## cubic strontium titanium oxide (space group #221)
GGA-PBEsol results
cell volume V: 59.68 Å³
number of atoms in the cell: 5

## AlTa₄Ge (space group #97)
HSE results
unit cell volume: 201.9 Å³
number of formula units Z: 2

## InAu₂Eu (space group #225)
GGA-PBE results
unit cell volume (16 atoms): 370.6 Å³
volume per atom: 23.16 Å³

## InAl3As4 (space group P1)
PET-OMat-S (machine-learned potential) results
conventional cell volume (8 atoms): 199.2 Å³

## WC-type niobium mononitride
r²SCAN results
cell volume V (Z = 1): 21.72 Å³
volume per atom: 10.86 Å³

## Cu7PSe6 (space group P213)
r²SCAN results
unit cell volume (Z = 4): 1021 Å³
volume per atom: 18.23 Å³

## ScCd₂SbO₆ (space group #146)
HSE results
unit-cell volume (hexagonal axes, 30 atoms): 379.8 Å³

## Al₂Ge₂O₇ (space group #15)
PET-OMAD-S (machine-learned potential) results
unit cell volume: 508.6 Å³
number of atoms in the cell: 44

## Re₃Mo₂₅ (space group #38)
r²SCAN results
volume of the conventional unit cell (56 atoms): 870.8 Å³

## Ag3CuBr4 (space group R-3m)
DFT-LDA results
unit cell volume (hexagonal axes, Z = 3): 506.4 Å³
volume per atom: 21.10 Å³

## In2Al (space group C2/c)
GGA-PBEsol results
volume of the conventional unit cell (12 atoms): 275.7 Å³

## AuRb₂Br₄ (space group #10)
r²SCAN+rVV10 results
cell volume (Z = 2): 493.2 Å³

## HgBaCs₂Sb₂ (space group #26)
r²SCAN+rVV10 results
unit cell volume: 486.2 Å³
number of formula units Z: 2

## Zn₂CaGeSi (space group #119)
GGA-PBEsol results
cell volume V: 183.1 Å³
number of formula units Z: 2

## Nb2OsPtSn2 (space group I-42d)
r²SCAN results
unit cell volume: 483.4 Å³
number of atoms in the cell: 24

## Hf2NiCu3Al2 (space group P3m1)
r²SCAN results
unit cell volume: 118.1 Å³
number of formula units Z: 1
volume per atom: 14.76 Å³

## CoTi₂H₂ (space group #139)
PET-OMat-S (machine-learned potential) results
volume of the conventional unit cell (Z = 2): 96.32 Å³

## Al₂ZnGeSe₆ (space group #81)
r²SCAN+rVV10 results
unit cell volume: 1962 Å³
number of formula units Z: 8

## CuBr₃ (space group #166)
r²SCAN results
cell volume (hexagonal axes): 315.7 Å³
number of atoms in the cell: 12
volume per atom: 26.31 Å³

## Al₂Mn₄B₄PoO₁₂ (space group #121)
r²SCAN+U results
volume of the conventional unit cell: 561.7 Å³
number of atoms in the cell: 46

## Cu₂Si (space group #71)
r²SCAN results
cell volume: 71.65 Å³
number of formula units Z: 2

## AlTe (space group R-3m)
r²SCAN+D4 results
cell volume V (hexagonal axes): 379.7 Å³
number of atoms in the cell: 12

## Ni₁₂Mo₂NbTa (space group #25)
DFT-LDA results
cell volume V (16 atoms): 181.8 Å³
volume per atom: 11.36 Å³

## SnPbPd (space group #216)
r²SCAN results
cell volume: 290.2 Å³
number of atoms in the cell: 12
volume per atom: 24.18 Å³

## Hf3C2 (space group P-3m1)
r²SCAN+SOC results
unit cell volume (5 atoms): 74.13 Å³

## Be2C (space group Fm-3m)
SCAN results
cell volume V: 80.40 Å³
number of atoms in the cell: 12

## Hg₃Cd₂SSe₄ (space group #160)
MACE-MPA-0 (machine-learned potential) results
unit cell volume (hexagonal axes): 898.7 Å³
number of formula units Z: 3
volume per atom: 29.96 Å³

## HfNbCN (space group R3m)
GGA-PBE results
unit cell volume (hexagonal axes, 12 atoms): 139.0 Å³

## Pb₃SnS₃Se (space group #47)
HSE results
volume of the unit cell (8 atoms): 214.3 Å³

## YGe₂TaO₆ (space group #225)
DFT-LDA results
conventional cell volume (40 atoms): 540.8 Å³
volume per atom: 13.52 Å³

## Ga2AlN2Sb (space group Cm)
PET-OMat-S (machine-learned potential) results
cell volume V (12 atoms): 190.5 Å³
volume per atom: 15.88 Å³

## PdPtFe₂Si₂ (space group #99)
PET-OMat-S (machine-learned potential) results
unit-cell volume: 79.03 Å³
number of formula units Z: 1